compound	symmetry	system	theory	remark	ΔE$_{c}$ relative to Si (HSE06, lowest-energy surface) [eV]
Cs$_{3}$K(TeO$_{3}$)$_{2}$	P-3m1	(0001) facet	band alignment (HSE06, as a correction to r2SCAN+rVV10)	about 0.5 eV less on a face of like energy	4.37